Computed values

When Mo_Bi in Bi₁₀Mo₃O₂₄ in C2 (Wyckoff position 4c at (0.24, 0.48, 0.81)) is calculated with r2SCAN with HSE06 band edges (remark: From another starting structure this defect rearranged the whole cell, so a lower form exists, its energies are upper limits, and its levels may be wrong), the E_ZPL (hole capture, initial charge 0) is 2.51 eV, the Franck–Condon relaxation energy on hole trapping by the 0 charge state is 0.87 eV, the mean phonon energy ħω for hole capture at q = 0 is 63 meV, the ΔEb (classical, nonradiative hole capture, q = 0) is 0.76 eV, the PL band maximum ħω_max for radiative capture of a VBM hole in charge state 0 is 1.63 eV and the emission FWHM at 300 K for hole capture in charge state 0 is 0.60 eV.